First-principles data

| compound | space group | system | method | remark | result |
|---|---|---|---|---|---|
| MnO<sub>4</sub>Pd | P2<sub>1</sub>/c, No. 14 | neutral manganese-on-palladium antisite defect (Mn<sub>Pd</sub>), cell size N<sub>atoms</sub> = 36 | PBEsol | doubtful: it relaxed to a cell whose proportions differ from the given one's by over 8% | net spin moment of the cell 2.979 μB; largest spin moment on one atom 2.345 μB |
| CaGa<sub>4</sub>O<sub>8</sub>Sr | Imm2, No. 44 | neutral interstitial fluorine atom (F<sub>i</sub>), cell size N<sub>atoms</sub> = 28 | OFR2 | - | net spin moment of the cell 0.999 μB; largest spin moment on one atom 0.632 μB |
| Cd<sub>5</sub>HgMg<sub>2</sub>Te<sub>8</sub> | Cm, No. 8 | antimony dopant on a tellurium site (Sb<sub>Te</sub>) (site 4 of 6), x_Sb = 6.25% | MGGAC | doubtful: the moment doesn't fit the electron count, so bands are partly filled on this k-mesh | net spin moment of the cell 0.819 μB; largest spin moment on one atom 0.197 μB |
| Ni4CuIn | F-43m | neutral Ni vacancy, 24-atom cell | r2SCAN | doubtful | net spin moment of the cell 5.584 μB |
| Al<sub>3</sub>AsGa<sub>3</sub>P<sub>5</sub> | P2, No. 3 | neutral phosphorus-on-aluminum antisite defect (P<sub>Al</sub>) (next to 1 As and 3 P), cell size N<sub>atoms</sub> = 24 | LDA | doubtful | net spin moment of the cell 0.031 μB |
| Ba<sub>2</sub>La<sub>2</sub>NiO<sub>12</sub>Te<sub>2</sub> | R-3, No. 148 | neutral missing barium atom (v<sub>Ba</sub>), cell size N<sub>atoms</sub> = 38 | r2SCAN+rVV10 | - | net spin moment of the cell 6 μB; largest spin moment on one atom 1.914 μB |
| Sc3InS6 | R3 | As substituting for S (site 2 of 2), 16.7% As | PBEsol+SOC | doubtful: the moment doesn't fit the electron count, so bands are partly filled on this k-mesh | net spin moment of the cell 0.798 μB; largest spin moment on one atom 0.245 μB; largest orbital moment on one atom, in size 0.002 μB |
| O<sub>4</sub>SnSr<sub>2</sub> | Cmce, No. 64 | rhodium dopant on a tin site (Rh<sub>Sn</sub>), sublattice concentration 1/4 | PBEsol | - | net spin moment of the cell 1 μB; largest spin moment on one atom 0.524 μB |
| Al<sub>2</sub>NiO<sub>4</sub> | I4<sub>1</sub>/amd, No. 141 | zirconium dopant on a nickel site (Zr<sub>Ni</sub>), sublattice concentration 1/4 | HISS | doubtful: the cell isn't fully relaxed | net spin moment of the cell 4 μB; largest spin moment on one atom 1.510 μB |
| Bi<sub>2</sub>CaHfO<sub>6</sub> | R3, No. 146 | mercury dopant on a bismuth site (Hg<sub>Bi</sub>) (site 2 of 2), sublattice concentration 1/6 | LDA | - | net spin moment of the cell 0.920 μB; largest spin moment on one atom 0.152 μB |
| thortveitite (O<sub>7</sub>Sc<sub>2</sub>Si<sub>2</sub>) | - | zinc dopant on a silicon site (Zn<sub>Si</sub>), sublattice concentration 1/8 | LDA | - | net spin moment of the cell 2 μB; largest spin moment on one atom 0.619 μB |
| 3R beta-CuCNS | R3m | Te substituting for N, 1 in 13 | mTASK | - | net spin moment of the cell 1 μB; largest spin moment on one atom 0.466 μB |
| Pb<sub>4</sub>SSe<sub>2</sub>Te | P2/m, No. 10 | neutral lead-on-tellurium antisite defect (Pb<sub>Te</sub>), cell size N<sub>atoms</sub> = 32 | LDA | - | net spin moment of the cell 0.000 μB; largest spin moment on one atom 0.000 μB |
| spinel Ge<sub>2</sub>N<sub>4</sub>Sn | - | neutral missing germanium atom (v<sub>Ge</sub>), cell size N<sub>atoms</sub> = 28 | LDA | doubtful: the moment doesn't fit the electron count, so bands are partly filled on this k-mesh | net spin moment of the cell 3.606 μB; largest spin moment on one atom 0.527 μB |
| CaF<sub>6</sub>Rb<sub>2</sub>Zn | Fm-3m, No. 225 | neutral missing fluorine atom (v<sub>F</sub>), cell size N<sub>atoms</sub> = 40 | PBEsol | - | net spin moment of the cell 1 μB; largest spin moment on one atom 0.113 μB |
| AlCu<sub>3</sub>Ti<sub>2</sub> | P6<sub>3</sub>/mmc, No. 194 | neutral missing aluminum atom (v<sub>Al</sub>), cell size N<sub>atoms</sub> = 36 | SOGGA | doubtful | net spin moment of the cell 16.33 μB |